First-principles data

DFT-PBEsol run on HfSeN2S [I-4m2] (remark: doubtful) finished: cell volume = 154.6 Å³, number of atoms in the cell = 10
MS-B86bl run on α-Ti finished: cell volume (2 atoms) = 34.83 Å³
r2SCAN+rVV10 run on Zr3Mo4Se14 [P312, no. 149] finished: cell volume (Z = 1) = 500.6 Å³
DFT-r2SCAN run on MgIn [P4/mmm] finished: cell volume = 45.36 Å³, number of atoms in the cell = 2
SG4 run on PbSi4O9 [C2, no. 5] finished: cell volume = 311.4 Å³, number of formula units Z = 2
DFT-r2SCAN run on CaYCuTe3 [P2_1/m, no. 11] finished: cell volume (12 atoms) = 355.4 Å³
MACE-MPA-0 (machine-learned potential) run on LiGa [Fd-3m, no. 227] finished: cell volume (Z = 8) = 242.8 Å³
DFT (LDA) run on Pt2Si [Fm-3m, no. 225] finished: cell volume = 180.0 Å³, number of formula units Z = 4